First-principles data

tetragonal Tl$_2$MgSnTe$_4$ (#121), temperature: 300 / r2SCAN+rVV10 / largest eigenvalue of κ$_{lat}$ (r2SCAN, phonon BTE, T = 300 K) 0.57 W/(m·K) / directionally averaged lattice thermal conductivity κ$_l$ at 300 K for a monoisotopic composition (Peierls–Boltzmann equation, r2SCAN) 0.38 W/(m·K) / Γ$_{4ph}$/Γ$_{total}$ of heat-carrying phonons at 300 K (r2SCAN, BTE) 28.1 % / thermal-conductivity-weighted median phonon mean free path at 300 K from r2SCAN BTE calculations 4.5 nm / lattice contribution to the thermal conductivity along a at 300 K (Boltzmann transport, r2SCAN functional) 0.28 W/(m·K) / κ$_{ph}$(300 K) parallel to b from the Peierls–Boltzmann equation at the r²SCAN level 0.28 W/(m·K)
Ag2Cu2TiS4 (I-42m), holes / r2SCAN with spin–orbit coupling / 600 K Seebeck coefficient when doped to 1e+18 carriers per cubic centimeter 716 μV/K / 600 K Seebeck coefficient when doped to 1e+19 carriers per cubic centimeter 518 μV/K / 600 K Seebeck coefficient when doped to 1e+20 carriers per cubic centimeter 322 μV/K / 600 K Seebeck coefficient when doped to 1e+21 carriers per cubic centimeter 149 μV/K
monoclinic Tl$_2$Cr$_2$TeS$_6$ (#12) / r2SCAN / m$_e$* 0.63 m0
triclinic C₁₀H₁₀BrNS (P1̄) / r2SCAN+rVV10 / energy above the convex hull 219 meV/atom / cohesive energy 4.80 eV per atom / mass per unit volume 1.73 g/cm³
cubic Rb$_3$RhH$_6$ (#225), under an applied pressure of 6 GPa / HSE06+BSE / BSE refractive index at 589 nm 2.060
cubic strontium nitrate (#205) / r2SCAN+D4 / formation energy per atom -1.21 eV per atom [experiment: formation enthalpy = -975.9 kJ/mol (298 K)]
orthorhombic CuBSeS (#24) / r2SCAN (remark: without LO-TO splitting) / highest Γ-point phonon frequency 632 cm⁻¹
(110)-oriented tetragonal Sc$_5$CoNi$_4$ surface (#123), film 8.8 angstroms in thickness / r2SCAN / net magnetic moment μ 0.03 Bohr magnetons per atom
CaY2VO6 (P1) / r2SCAN+U / shear elastic modulus 62.3 GPa / E-modulus 162 GPa / ν 0.30 / mass per unit volume 4.66 g/cm³ / bulk modulus (K) 129 GPa / Ranganathan–Ostoja-Starzewski anisotropy index 0.35
tetragonal ordered Zr$_{0.5}$Ti$_{0.5}$Pd$_7$ (#123), neutral vacancy on the Pd sublattice (V$_{\mathrm{Pd}}$) (site 3 of 5), calculated in a cell of 32 atoms / PBEsol / average DOS within approximately ±0.4 eV of the Fermi level 0.987 states/eV per atom
Sc2MgIr4Al (P4/mmm) / r2SCAN / elastic stiffness constant C$_{11}$ 315 GPa / elastic stiffness constant C$_{12}$ 121 GPa / elastic stiffness constant C$_{13}$ 132 GPa / elastic stiffness constant C$_{33}$ 296 GPa / elastic stiffness constant C$_{44}$ 99.5 GPa / elastic stiffness constant C$_{66}$ 86.5 GPa
C10H8O2 (P-1) / r2SCAN+rVV10 / energy above the convex hull 345 meV/atom / cohesive energy 5.11 eV per atom / mass per unit volume 1.44 g/cm³
1L GaSe with a BN(0001) [P6$_3$/mmc] overlayer / r2SCAN+rVV10 (remark: an idealized interface; this method failed its lab check) / inverse interface capacitance 1/C$_i$ (ions frozen) 8.7 m²/F / added EOT (electronic response only) 3.0 angstrom
TaNi$_3$(010) [Pmmn] with a ZrMo$_2$(111) [Fd$\bar{3}$m] overlayer / r2SCAN+rVV10 / separation work 5.38 J/m^2 / shortest interatomic distance across the interface 2.30 angstrom / work function of ZrMo$_2$ minus that of TaNi$_3$ -0.08 eV
IrTe6Br3 (R-3c), S on Br's site / r2SCAN+rVV10 with HSE06 band edges (remark: further charges may be stable) / charge-state transition level (-1/0) referenced to the VBM 0.55 eV / charge-state transition level (-1/0) under the CBM 1.11 eV
orthorhombic Ta$_2$HfC$_3$ (#71) / rev-vdW-DF2 / average DOS within approximately ±0.2 eV of the Fermi level 0.280 states/eV per atom
Y2Cu2O2TeSe (P4mm), holes / HSE06 with spin–orbit coupling / 300 K Seebeck coefficient when doped to 1e+18 carriers per cubic centimeter 458 μV/K / 300 K Seebeck coefficient when doped to 1e+19 carriers per cubic centimeter 271 μV/K / 300 K Seebeck coefficient when doped to 1e+20 carriers per cubic centimeter 153 μV/K / 300 K Seebeck coefficient when doped to 1e+21 carriers per cubic centimeter 96 μV/K
tetragonal ScMgPt$_2$ (#123) / r2SCAN / free-carrier plasma energy without interband screening 5.76 eV / minimum principal-axis bare plasma energy ħω_p,min 2.38 eV / lowest plasmon energy 12.41 eV / plasmonic figure of merit −ε′/ε″ at 633 nm 0.30 / solar energy absorption of an opaque layer 35 % / VLT (10 nm film) 25 %
orthorhombic Hf$_4$Pd$_4$BiSb$_3$ (#42) / rVV10 / mean atomic volume 23.5 Å3/atom
orthorhombic polyethylene (CH$_2$) / r2SCAN+rVV10 / mass per unit volume 1.11 g/cm³ / E$_{compound}$ − E$_{competing}$ phases 31 meV/atom / cohesive energy 4.31 eV per atom
ScNi3 (P63/mmc) / r2SCAN / optical reflectivity R at 450 nm 59 % / optical reflectivity R at 550 nm 62 % / optical reflectivity R at 633 nm 64 % / optical reflectivity R at 650 nm 64 %
orthorhombic Tb$_4$GaSbS$_9$ (#41) / r2SCAN / electron effective mass along b 1.8 m0 / electron effective mass m$_e$* along the c direction 2.7 m0 / m$_e$* along a 6.8 m0
orthorhombic V$_6$InSn (#51) / r2SCAN / shear elastic modulus 68 GPa / E-modulus 172 GPa
RhPt (R-3m) / rSCAN / average DOS within approximately ±0.2 eV of the Fermi level 1.645 states/eV per atom / ⟨v$_F$⟩ 4.316 10⁵ m/s